Simulation summary

When Rb2PbP2O7 (space group C2/c) is calculated with r2SCAN meta-GGA, the calculated lowest direct bandgap is 4.99 eV and the calculated electronic band gap Eg with SOC included is 4.29 eV.
When a Mn substitutional on Ga in GaAlN2 (space group I-42d) is calculated with r2SCAN with HSE06 band edges, the zero-phonon energy for hole capture at a centre of charge -1 is 2.37 eV, the Franck–Condon shift for hole capture at charge -1 is 0.60 eV, the average phonon energy for hole capture in charge state -1 is 72 meV, the lower-bound Huang-Rhys factor for capture of a hole by the defect with charge -1 is 8.3 and the vertical emission energy for radiative hole capture by the -1 state is 1.78 eV.
We ran r2SCAN meta-GGA on Be3In2Te4 (space group I-4m2) (no spin) and found that its ΔEf is -0.35 eV atom⁻¹.
When ZrCu4Si2 (space group P42/mnm) is calculated with r2SCAN meta-GGA, the real part ε1 of the complex permittivity for 633 nm light is -0.02 and the optical dielectric constant (imaginary part, 633 nm) is 16.